## Ag3Ir3O11 (Pn-3)
r2SCAN results
conventional cell volume: 803.1 Å³
number of atoms in the cell: 68

## Mg2ZrO4 (magnesium zirconium oxide) (No. 74)
vdW-DF3-opt2 results
unit-cell volume: 333.8 Å³
number of atoms in the cell: 28
volume per atom: 11.92 Å³

## intermetallic BaPdZnIn (No. 160)
r²SCAN+SOC results
conventional cell volume (hexagonal axes): 322.4 Å³
number of formula units Z: 3

## HfZrTi2Mo8 (P3m1)
PET-OMat-S (machine-learned potential) results
cell volume: 210.6 Å³
number of formula units Z: 1
volume per atom: 17.55 Å³

## 1T-germanium ditelluride
r²SCAN+D4 results
volume of the unit cell (3 atoms): 85.68 Å³
volume per atom: 28.56 Å³

## Sb2PSe2 (No. 12)
r²SCAN+D4 results
volume of the conventional unit cell: 518.4 Å³
number of atoms in the cell: 20
volume per atom: 25.92 Å³

## intermetallic Ti3Ni2 (No. 123)
PET-MAD-S 1.6 (machine-learned potential) results
unit cell volume: 141.2 Å³
number of atoms in the cell: 10

## GaSiCN (No. 156)
PBEsol results
unit cell volume (4 atoms): 43.04 Å³